At the GGA-PBE level, PbAl2SrO6 in #123 shows a volume of the unit cell of 111.7 Å³ and a number of atoms in the cell of 10.